Calculated properties

With GGA-PBEsol, we obtain for Cd4HgSe5 (space group I-4) a calculated band gap of 0.17 eV.

Calculations on electrons in S2SeSr3 (space group P-3m1) with r2SCAN + SOC yield a Seebeck coefficient at 300 K and a carrier concentration of 1e+18 cm⁻³ of -495 μV K⁻¹, a Seebeck coefficient at 300 K and a carrier concentration of 1e+19 cm⁻³ of -300 μV K⁻¹, a Seebeck coefficient at 300 K and a carrier concentration of 1e+20 cm⁻³ of -124 μV K⁻¹ and a Seebeck coefficient at 300 K and a carrier concentration of 1e+21 cm⁻³ of -32 μV K⁻¹.

Calculations on a pair made of molybdenum incorporated on the indium sublattice and tin incorporated on the indium sublattice in bixbyite In2O3 (space group Ia-3) with r2SCAN meta-GGA yield a binding energy of the complex (Mo_In³⁺ + Sn_In⁺ -> (Mo_In-Sn_In)⁴⁺, isolated defects minus complex) of -1.00 eV, a binding energy of the complex (Mo_In²⁺ + Sn_In⁺ -> (Mo_In-Sn_In)³⁺, isolated defects minus complex) of -0.67 eV and a binding energy of the complex (Mo_In⁺ + Sn_In⁺ -> (Mo_In-Sn_In)²⁺, isolated defects minus complex) of -0.35 eV.

With r2SCAN meta-GGA, we obtain for MoN4Ti3 (space group Pm-3m) a formation energy from the elements of -1.50 eV/atom.

With r2SCAN+U, we obtain for Cl8KRb2U (space group P2/m) a U-site μ_spin magnitude (incl. SOC) of 1.02 Bohr magnetons and a total spin mag. moment incl. SO coupling of 0.93 μB per formula unit.

With r2SCAN meta-GGA, we obtain for Ce2ThS5 (space group Pnma) a m*_h,b of 11 m₀.

With r2SCAN+U shifted to the HSE06 gap, we obtain for MnMoF5 (space group C2/c) a n_∞ of 1.57, a high-frequency dielectric constant ε_∞ of 2.47, an index of refraction at 589 nm of 1.59, a Δn(λ → ∞) of 0.039, a birefringence at 589 nm of 0.043 and an Abbe number V_d of 44.

Calculations on FeGa2O4 (space group I4_1/amd) with r2SCAN+U shifted to the HSE06 gap yield a n_∞ of 1.93, a high-frequency dielectric constant ε_∞ of 3.74, an index of refraction at 589 nm of 1.97, a Δn(λ → ∞) of 0.015, a birefringence at 589 nm of 0.017 and an E_onset (direct absorption, α = 1/μm) of 3.57 eV.

With HSE06 hybrid DFT, we obtain for Al3PtRhRu (space group Amm2) ((001) plane strained biaxially by +1.5%) a density of states within about 0.2 eV of the Fermi energy of 0.158 states/eV per atom, an E(ε) − E(0) of 7.250 meV atom⁻¹ and a mean in-plane stress σ_∥ (positive = tensile) of 5.623 GPa.

With an optimally tuned hybrid with spin-orbit coupling, we obtain for AgRb2S4V (space group Fddd) a calculated band gap of 3.17 eV.

Calculations on Bi3La4N2 (space group C2/m) with r2SCAN+rVV10 yield an ε_1 at 633 nm of 9.7 and an optical dielectric constant (imaginary part, 633 nm) of 7.1.

Calculations on I4NaPu (space group C2/m) with r2SCAN+rVV10 yield a Pu-site μ_spin magnitude (incl. SOC) of 4.74 Bohr magnetons.

With r2SCAN+rVV10 with HSE06 band edges, we obtain for germanium incorporated on the arsenic sublattice in α-As2Te3 (space group C2/m) (Wyckoff 4i, x = 0.29, y = 0, z = 0.86, growth conditions giving the defect its lowest formation energy) (remark: further charges may be stable) a defect formation enthalpy with the Fermi energy at midgap of 0.19 eV.

Calculations on holes in Hg2Sn2Sr (space group C2/m) with r2SCAN + SOC (remark: The undoped crystal's own electrons and holes change the coefficient by 10 μV/K or more up to 10²¹ per cm³ at 300 K, up to 10²¹ at 600 K and up to 10²¹ at 900 K, and the second set's often at heavier doping and lower temperature too. Those values, of which some even have their sign reversed, hang on the overlap, and on giving electrons and holes the same relaxation time. r2SCAN can close a real gap) yield a Seebeck coefficient at 300 K and a carrier concentration of 1e+18 cm⁻³ of -3 μV K⁻¹, a Seebeck coefficient at 300 K and a carrier concentration of 1e+19 cm⁻³ of -3 μV K⁻¹, a Seebeck coefficient at 300 K and a carrier concentration of 1e+20 cm⁻³ of -4 μV K⁻¹ and a Seebeck coefficient at 300 K and a carrier concentration of 1e+21 cm⁻³ of -7 μV K⁻¹.

With r2SCAN+rVV10, we obtain for C9H14N4O (space group P-1) an average Bader volume of C of 7.2 Å^3, an average Bader volume of H of 5.8 Å^3, an average Bader volume of O of 13.2 Å^3 and an average Bader volume of N of 14.6 Å^3.

Calculations on Cs2PaSe6Y2 (space group C2/m) (absolute temperature 600 K) with r2SCAN+rVV10 yield an a-axis lattice thermal conductivity of 0.93 W/(m K), a b-axis lattice thermal conductivity of 0.90 W/(m K) and a c-axis lattice thermal conductivity of 0.52 W/(m K).